Simulation summary

compound & space group & theory & unit cell volume [Å³] & number of formula units Z \\
\hline
intermetallic Ti$_{3}$Fe$_{2}$Cu & P4/mmm & DFT-PBEsol & 77.53 & 1 \\